monoclinic Pb3ZnSeTe3 [Cm], on the lattice of Cd3ZnSeTe3 / vdW-DF-cx / calculated minimum direct band gap: 0.582 eV
ScZrTi [Cmcm] / DFT-r2SCAN / abs(CQ) for Zr: 9.25 MHz / highest NQR transition frequency for Zr: 2.47 MHz / zz component of the Ti electric-field-gradient tensor in its principal axis system: 1.97 ×10²¹ V/m² / quadrupole asymmetry parameter for titanium: 0.04 / abs(CQ) for Ti: 11.8 MHz / highest NQR transition frequency for Ti: 2.53 MHz
rhombohedral Ti2FeIrSb2 [R3m] / DFT-r2SCAN / density of states at the Fermi energy: 0.39 per eV per atom
Sc2Fe3Pt [P63/mmc] / DFT-r2SCAN / orbital-resolved DOS at EF for Sc 3d (eV⁻¹ per Sc atom): 0.44 / orbital-resolved DOS at EF for Fe 3d (eV⁻¹ per Fe atom): 0.63 / orbital-resolved DOS at EF for Pt 5d (eV⁻¹ per Pt atom): 0.26
hexagonal Mg6CdIn [P-6m2] / DFT-r2SCAN / density of states at the Fermi energy: 0.34 per eV per atom
Mg8PdZn2 [C2/m] / DFT-r2SCAN / CIELAB lightness L*: 92 / a* value: 0.00 / CIELAB b* (+ yellow, − blue): 0.00 / C* (CIELAB color): 0.00
CuIn2PS2 [I-4m2], holes / HSE06 + spin-orbit coupling / thermoelectric power (TEP) at 600 K with doping of 1e+18 per cubic centimetre: 659 uV/K / thermoelectric power (TEP) at 600 K with doping of 1e+19 per cubic centimetre: 462 uV/K / thermoelectric power (TEP) at 600 K with doping of 1e+20 per cubic centimetre: 274 uV/K / thermoelectric power (TEP) at 600 K with doping of 1e+21 per cubic centimetre: 116 uV/K
rhombohedral PbSnTe2 [R3m] / DFT-r2SCAN / powder SHG coefficient: 368 pm/V / maximum SHG coefficient d for parallel pump and harmonic polarizations: 756 pm/V / Miller's ratio: 0.054 pm/V
Mg2AsN3 [Cmc21] / DFT-r2SCAN / single-crystal elastic constant C11: 266 GPa / single-crystal elastic constant C12: 102 GPa / single-crystal elastic constant C13: 95.4 GPa / single-crystal elastic constant C22: 250 GPa / single-crystal elastic constant C23: 95.6 GPa / single-crystal elastic constant C33: 190 GPa
trigonal W2MoSe4S2 [P3m1] / r2SCAN+rVV10 / E_hull: 21 meV per atom / atomisation energy per atom: 5.16 eV atom⁻¹ / theoretical density: 7.64 g/cc / ΔHf (incl. SOC): -0.724 eV atom⁻¹
rhombohedral Ba2AuCu [R3m] / DFT-PBEsol / ΘD (elastic): 116.8 K
monoclinic CrVTe4 [P2/m] / r2SCAN+rVV10 / theoretical density: 6.48 g/cc / E_hull (compound itself excluded from the hull): 16 meV per atom / atomisation energy per atom: 3.56 eV atom⁻¹ / N(EF): 0.12 per eV per atom
Mg2ZnO3 [P-3m1], Zn on Mg's site, in the growth that favours it most / r2SCAN with HSE06 band edges / charge-state 0 formation energy (EF at the VB maximum): 0.28 eV
c-Zr3N4 [I-43d], Ta on Zr's site / r2SCAN with HSE06 band edges / (1+/0) donor level above the valence band: 1.56 eV / (1+/0) donor level below the conduction band: 0.00 eV
Sr2SnTe3 [Immm], electrons / HSE06 + spin-orbit coupling / thermoelectric power (TEP) at room temperature with doping of 1e+18 per cubic centimetre: -487 uV/K / thermoelectric power (TEP) at room temperature with doping of 1e+19 per cubic centimetre: -291 uV/K / thermoelectric power (TEP) at room temperature with doping of 1e+20 per cubic centimetre: -110 uV/K / thermoelectric power (TEP) at room temperature with doping of 1e+21 per cubic centimetre: -23 uV/K
YScO3(110)/ScAl3N4(010) [wurtzite (11-20)] junction / r2SCAN+rVV10 / work of separation: 2.50 J m⁻² / minimum interfacial distance: 1.77 Å / interfacial dipole: -0.80 eV